VSbO₄ (space group I4₁md, tetragonal), temperature: 300, grain: 50 | Boltzmann equation in PET-OMat, on a structure that the potential relaxed and DFT didn't (remark: without scattering by spins) | MLIP-based phonon thermal conductivity in the b direction at room temperature from Boltzmann transport theory: 22.08 W m⁻¹ K⁻¹ | MLIP-based BTE lattice thermal conductivity along c at room temperature: 30.44 W m⁻¹ K⁻¹ | orientationally averaged lattice thermal conductivity κ_lat with grain-boundary scattering (d = 50 nm, T = 300 K, ML potential, BTE): 10.05 W m⁻¹ K⁻¹
GaSi₃C₃N (space group Pm, monoclinic), interstitial magnesium | r2SCAN | Mg binding energy (one added atom): -7.89 eV | insertion voltage for a single Mg atom: -3.94 V | effective volume of one added magnesium atom: 14.1 Å^3 | Mg-induced change in net cell magnetic moment (one atom added): 0.00 μB